When Ba2Au2In [Immm] is calculated with HSE06, the cell volume V (10 atoms) is 313.0 Å³.
When Ni2PtCuAl2 [P-4m2] is calculated with PET-OMat-S (machine-learned potential), the conventional cell volume is 93.09 Å³ and the number of formula units Z is 1.
We ran LDA on NbAs2 [C2/m] and found that its unit-cell volume is 208.3 Å³, its number of atoms in the cell is 12 and its volume per atom is 17.35 Å³.
We ran ωB97X on NaCd2InS4 [I-42m] and found that its volume of the conventional unit cell (Z = 2) is 414.5 Å³.